First-principles data

1. Sr3MgAs6O18I2 (space group P3): r2SCAN+rVV10 cell volume 448.8 Å³, number of formula units Z 1
2. Mg4Sc3Ag intermetallic (space group P4/mmm): r2SCAN cell volume (8 atoms) 175.4 Å³
3. CaCN2 (space group I-42d): PBEsol cell volume (32 atoms) 608.1 Å³, volume per atom 19.00 Å³
4. NaCl-type HgS: CHGNet 0.3.0 (machine-learned potential) cell volume (8 atoms) 173.9 Å³, volume per atom 21.74 Å³